{"formula": "Al1 F8 Sb1", "sg": "C2/m", "xc": "DFT (r2SCAN)", "cell volume (Z = 6) [Å³]": 781.2}
{"formula": "BHS", "sg": "P213", "xc": "DFT (r2SCAN)", "cell volume [Å³]": 131.8, "number of atoms in the cell": 12}
{"formula": "Mo2Sn3Sb", "sg": "Fmm2", "xc": "hybrid DFT (HSE06)", "cell volume (24 atoms) [Å³]": 488.5}
{"formula": "PbWS2Se2", "sg": "P-3m1", "xc": "rev-vdW-DF2", "cell volume (6 atoms) [Å³]": 133.4, "volume per atom [Å³]": 22.23}